Computed values

At the PBEsol level, HfSeTe (space group #187) (in the unit cell of MoSeTe) shows a calculated band-gap energy of 0.00 eV. At the r2SCAN level, ScIr7 (space group Fm-3m) shows a net magnetization of 0.00 μB per atom. At the r²SCAN+U level, CrMoF7 (space group C2/c) shows a net magnetization of 0.00 μB per atom. At the DD-r²SCANH with spin-orbit coupling level, GaCsHP$_{3}$O$_{10}$ (space group #5) shows a minimum direct energy gap less the fundamental gap with the dielectric-dependent hybrid DD-r²SCANH of 0.07 eV. According to vdW-DF-C09, InBPSb (space group #160) has a c$_{13}$ of 34.87 GPa, a c$_{33}$ of 176.6 GPa, a c$_{44}$ of 35.06 GPa, a Hill-averaged Poisson ratio of 0.249, a H$_{V}$ (empirical estimate) of 6.682 GPa and a v$_{L}$ (polycrystal) of 5.037 km/s. According to PBEsol with the coupling to phonons, CaRh6As4 (space group P-6m2) has an electronic heat capacity coefficient γ$_{el}$ of 18.53 mJ/(mol K²). According to r2SCAN, OsScSr$_{2}$O$_{6}$ (space group #12) has a magnetisation μ$_{0M}$ of 0.00 T and an energetic preference for ferromagnetism over the lowest-lying alternative ordering of -84 meV per magnetic atom. At the r2SCAN level, ZnBeF4 (space group Cmcm) shows a Fröhlich coupling constant for electrons of 3.86, an E$_{b}$ of the large electron polaron of 228.8 meV, a Fröhlich α$_{h}$ of 8.44, a mean longitudinal optical phonon energy ħω_LO of 56 meV, a clamped-ion dielectric constant ε$_{∞}$ for polaron modeling of 2.11 and a static dielectric constant used in the polaron calculation of 6.2.